{"formula": "CsRbMo3Tc3Sb3Se3", "sg": "P21/m", "xc": "r2SCAN+rVV10", "conventional cell volume (28 atoms) [Å³]": 733.0, "volume per atom [Å³]": 26.18}
{"formula": "LaScGa2", "sg": "Amm2", "xc": "r²SCAN", "conventional cell volume (8 atoms) [Å³]": 195.8}
{"formula": "CuAgCoBr4", "sg": "I-4", "xc": "PBE0", "conventional cell volume (Z = 2) [Å³]": 411.0}
{"formula": "LaMgSnSb", "sg": "P4/nmm", "xc": "r2SCAN+rVV10", "conventional cell volume [Å³]": 221.9, "number of formula units Z": 2}
{"formula": "Sc3CoGa3Sn2", "sg": "P-62m", "xc": "GGA-PBEsol", "conventional cell volume [Å³]": 166.4, "number of formula units Z": 1}
{"formula": "Ge3Si2C", "sg": "Imm2", "xc": "MACE-MPA-0 (machine-learned potential)", "remark": "doubtful: it relaxed to a cell whose proportions differ from the given one's by over 8%", "conventional cell volume [Å³]": 213.9, "number of atoms in the cell": 12}
{"formula": "Ba3In2O6", "sg": "I4/mmm", "xc": "r²SCAN", "conventional cell volume (Z = 2) [Å³]": 382.8}
{"formula": "La3Ga4", "sg": "Immm", "xc": "MACE-MPA-0 (machine-learned potential)", "conventional cell volume (14 atoms) [Å³]": 368.6, "volume per atom [Å³]": 26.33}